With r2SCAN, we obtain for Cs12Pb11CrBr24Cl12 [#2] a cell volume of 2226 Å³ and a number of formula units Z of 1.

With PET-OMat-S (machine-learned potential), we obtain for In3AlP2As2 [R3m] a cell volume (hexagonal axes) of 634.8 Å³ and a number of formula units Z of 3.

Calculations on beta-Mg3As2 with r2SCAN yield a cell volume (5 atoms) of 106.1 Å³ and a volume per atom of 21.22 Å³.

Calculations on ScRh3P [#107] with r2SCAN yield a cell volume of 155.1 Å³ and a number of formula units Z of 2.

With PBE, we obtain for SrNd2Te4 [#122] a cell volume (28 atoms) of 908.3 Å³.

With r2SCAN+rVV10, we obtain for Li5PbGa3F18 [#150] a cell volume (Z = 1) of 294.8 Å³.

Calculations on AlSb with PBE yield a cell volume (Z = 4) of 241.2 Å³.

Calculations on ordered Mg0.5Zn0.5O [#166] with PBEsol yield a cell volume (hexagonal axes) of 114.5 Å³ and a number of atoms in the cell of 12.

With rigid-ion Morse (force field), we obtain for ordered Ba0.5Sr0.25Ca0.25SnO3 [#139] a cell volume (40 atoms) of 544.7 Å³.

With r2SCAN, we obtain for ordered Ba0.75Sr0.25MgF4 [#8] a cell volume of 681.6 Å³, a number of atoms in the cell of 48 and a volume per atom of 14.20 Å³.

With PET-OMat-S (machine-learned potential), we obtain for Zr2Si [#140] a cell volume (Z = 4) of 233.7 Å³.

Calculations on TaMo [#221] with SevenNet-l3i5 (machine-learned potential) yield a cell volume (2 atoms) of 33.85 Å³.

With PBEsol, we obtain for chalcopyrite AgGaS2 a cell volume of 334.9 Å³, a number of atoms in the cell of 16 and a volume per atom of 20.93 Å³.

Calculations on CoN [#216] with PBEsol yield a cell volume (Z = 4) of 73.92 Å³ and a volume per atom of 9.240 Å³.

With LDA, we obtain for InGa2PAs2 [Imm2] a cell volume of 276.7 Å³ and a number of formula units Z of 2.

Calculations on BaCaP [#129] with HSE06 yield a cell volume of 181.6 Å³ and a number of atoms in the cell of 6.